First-principles data

* non-crystalline InGaZnO4, C_i, average over sites: r²SCAN (remark: the same calculation in HSE06 failed its lab check; a learned potential made the glass; only 2 of 6 sites gave a value) transition level ε(3+/2+) measured from the VBM 0.86 eV, transition level ε(2+/1+) measured from the VBM 2.18 eV, transition level ε(1+/0) measured from the VBM 1.22 eV, transition level ε(0/1−) measured from the VBM 2.68 eV
* hexagonal diamond Si (P63/mmc), interstitial H: r2SCAN with HSE06 band edges transition level ε(1+/1−) measured from the VBM 0.51 eV, transition level ε(1+/1−) measured down from the CBM 0.46 eV
* monoclinic ZrO2 (P21/c), Ta_Zr: PBE0 transition level ε(1+/0) measured from the VBM 4.96 eV
* majindeite (Mo3Mg2O8), O_i: r2SCAN with HSE06 band edges (remark: further charges may be stable) transition level ε(0/1−) measured from the VBM 1.18 eV, transition level ε(0/1−) measured down from the CBM 0.72 eV, transition level ε(1−/2−) measured from the VBM 1.59 eV, transition level ε(1−/2−) measured down from the CBM 0.31 eV
* wurtzite AlN (P63mc), Zn_Al: HSE06 transition level ε(1+/0) measured from the VBM 0.13 eV, transition level ε(1+/0) measured down from the CBM 5.47 eV, transition level ε(0/1−) measured from the VBM 0.90 eV, transition level ε(0/1−) measured down from the CBM 4.70 eV; vs observed: AlN (wurtzite, P63mc): defect level above the valence band = 740 meV (film, for Zn, acceptor, photoluminescence)
* Sc2SrF8 (C2/m), H_i: r2SCAN with HSE06 band edges (remark: further charges may be stable) transition level ε(1+/1−) measured from the VBM 6.38 eV, transition level ε(1+/1−) measured down from the CBM 1.73 eV
* Al2CS (I-42d), Va_S: HSE06 (remark: further charges may be stable) transition level ε(2+/1+) measured from the VBM 1.40 eV, transition level ε(2+/1+) measured down from the CBM 1.12 eV, transition level ε(1+/0) measured from the VBM 1.58 eV, transition level ε(1+/0) measured down from the CBM 0.94 eV
* ordered Mg0.5Zn0.5Se (Pmn21), Va_Se, crystallographic site 2a located at 0, 0.43, 0.13: DD-RSH-CAM transition level ε(2+/0) measured from the VBM 2.12 eV, transition level ε(2+/0) measured down from the CBM 1.70 eV, transition level ε(0/1−) measured from the VBM 3.49 eV, transition level ε(0/1−) measured down from the CBM 0.33 eV, transition level ε(1−/2−) measured from the VBM 3.75 eV, transition level ε(1−/2−) measured down from the CBM 0.06 eV